Simulation summary

- austenite (Fe): r²SCAN unit-cell volume (4 atoms) 48.56 Å³
- Mo-Ru compound Mo2Ru5 (space group R-3m): r²SCAN unit-cell volume (hexagonal axes, Z = 3) 297.4 Å³
- InAlPSb (space group P2221): r²SCAN unit-cell volume 218.0 Å³, number of atoms in the cell 8
- Mo-W compound Mo5W (space group P4/mmm): EAM (force field) unit-cell volume (6 atoms) 94.29 Å³
- ZrTiTe3 (space group P21/m): r2SCAN+rVV10 unit-cell volume (10 atoms) 267.3 Å³, volume per atom 26.73 Å³
- iron nickel boride (FeNiB2) (space group Pmn21): PET-OMat-S (machine-learned potential) unit-cell volume 63.43 Å³, number of formula units Z 2
- Sr4TaVN2O6 (space group Amm2): GGA-PBEsol unit-cell volume (Z = 2) 389.8 Å³, volume per atom 13.92 Å³
- indium gallium aluminum nitride (InGa3AlN5) (space group R3m): GGA-PBEsol unit-cell volume (hexagonal axes) 359.3 Å³, number of atoms in the cell 30
- GaAg3 (space group P-6m2): LDA unit-cell volume (Z = 1) 63.55 Å³
- In2Ga4PAs5 (space group P3m1): r2SCAN+SOC unit-cell volume (Z = 1) 290.1 Å³
- Ag-Bi-Sn compound Ag2BiSn (space group P-6m2): PET-MAD-S 1.6 (machine-learned potential) unit-cell volume (Z = 1) 94.34 Å³
- B5PN2Sb2 (space group Imm2): r²SCAN unit-cell volume (20 atoms) 230.8 Å³
- Pb2Ge3 (space group Imma): LDA unit-cell volume (Z = 4) 555.1 Å³
- KInBiH (space group P3m1): r2SCAN+D3(BJ) unit-cell volume 113.0 Å³, number of formula units Z 1
- K3Ag3As2 (space group R-3m): r2SCAN+rVV10 unit-cell volume (hexagonal axes, 24 atoms) 644.6 Å³, volume per atom 26.86 Å³
- NbMoRu (space group P4/nmm): GGA-PBEsol unit-cell volume (6 atoms) 93.31 Å³